First-principles data

| compound | space group | method | remark | result |
|---|---|---|---|---|
| CoGdC2 | Cc | DFT-r2SCAN | - | cell volume V (Z = 4) 195.7 Å³ |
| Ba2CoAgC | P4/mmm | DFT-PBEsol | - | volume of the unit cell (5 atoms) 119.4 Å³; volume per atom 23.88 Å³ |
| InGa4N5 | I-4m2 | LAK | - | cell volume V (20 atoms) 251.8 Å³ |
| BaSr | Cmmm | DFT (LDA) | - | unit cell volume 202.6 Å³; number of formula units Z 2 |
| CuMo3 | P2/m | r2SCAN+SOC | - | unit-cell volume 59.21 Å³; number of formula units Z 1 |
| PbSi3 | Pmmn | PET-OMAD-S (machine-learned potential) | - | volume of the unit cell (8 atoms) 193.3 Å³ |
| GaB5N4P2 | Cm | PBE+D3(BJ) | - | conventional cell volume (Z = 2) 297.4 Å³ |
| Ti2PbBaO6 | P4/mmm | DFT-PBE | - | volume of the unit cell 127.7 Å³; number of formula units Z 1 |
| CaAl2Si2-type Cd2BaAs2 | - | DFT-PBEsol | - | volume of the conventional unit cell (Z = 1) 134.7 Å³ |
| Al2Fe3Si3O12 | Ia-3d | optB86b-vdW | - | conventional cell volume (160 atoms) 1542 Å³; volume per atom 9.640 Å³ |
| Sn4NiCo2 | R-3m | DFT-r2SCAN | - | unit cell volume (hexagonal axes, 21 atoms) 376.8 Å³ |
| Ag3Pt13 | Amm2 | DFT-r2SCAN | - | unit-cell volume (Z = 2) 497.9 Å³; volume per atom 15.56 Å³ |
| NiPt2CoSi4 | Pm | MACE-MPA-0 (machine-learned potential) | - | volume of the unit cell 108.5 Å³; number of atoms in the cell 8; volume per atom 13.56 Å³ |
| Mg30CuCaO32 | P4/mmm | r2SCAN+U | - | cell volume V (64 atoms) 604.8 Å³; volume per atom 9.450 Å³ |
| Zr12TlPbC6Te4 | P-6 | DFT-r2SCAN | - | unit cell volume (Z = 1) 440.9 Å³; volume per atom 18.37 Å³ |
| Cd4SSe2Te | I-42m | Stillinger-Weber (force field) | - | unit cell volume 454.3 Å³; number of atoms in the cell 16 |
| In3Ga3P2Sb4 | Cm | DFT-PBEsol | - | volume of the conventional unit cell (Z = 2) 680.3 Å³ |
| FeScSi | P-62m | DFT-PBEsol | - | volume of the conventional unit cell (Z = 3) 126.8 Å³ |
| niobium phosphide | I41md | DFT-r2SCAN | - | conventional cell volume (Z = 4) 127.8 Å³ |
| PbGeSi3 | R3m | DFT-HSE06 | - | conventional cell volume (hexagonal axes) 722.4 Å³; number of formula units Z 6 |
| ordered Si0.25Ge0.75O2 | P1 | MACE-MPA-0 (machine-learned potential) | - | cell volume 230.2 Å³; number of atoms in the cell 12; volume per atom 19.18 Å³ |
| Zn2HgBeTe4 | C2 | PBE+D3(BJ) | - | unit cell volume (32 atoms) 923.6 Å³ |
| Zr4KGe4Sb2Te2 | I4/mmm | r2SCAN+rVV10 | - | conventional cell volume 593.6 Å³; number of formula units Z 2 |
| GaHg3La4 | R-3m | HSEsol+SOC | - | unit cell volume (hexagonal axes, Z = 3) 673.4 Å³; volume per atom 28.06 Å³ |
| Cd4ZnSe5 | I-4m2 | Stillinger-Weber (force field) | - | unit cell volume 532.4 Å³; number of atoms in the cell 20 |
| PdCoTi2 | Cmmm | SevenNet-l3i5 (machine-learned potential) | - | unit cell volume 116.7 Å³; number of atoms in the cell 8 |
| Al4RuFeTi2 | P-4m2 | MACE-MPA-0+D3(BJ) (machine-learned potential) | - | volume of the unit cell 110.5 Å³; number of atoms in the cell 8 |
| ordered Rb0.75K0.25I | Cmmm | DFT-HSE06 | - | cell volume V 802.4 Å³; number of atoms in the cell 16 |
| Al3Mn4Ta | P4/mmm | DFT-HSE06 | doubtful | volume of the conventional unit cell (8 atoms) 125.6 Å³ |
| Nb3Hf2Si4 | P21/c | DFT-r2SCAN | - | volume of the conventional unit cell 295.4 Å³; number of atoms in the cell 18 |
| TcO(SeO3) | C2/m | r2SCAN+rVV10 | - | unit cell volume (24 atoms) 296.6 Å³; volume per atom 12.36 Å³ |
| K2AuP | Cmcm | DFT (LDA) | - | unit-cell volume (16 atoms) 411.8 Å³; volume per atom 25.74 Å³ |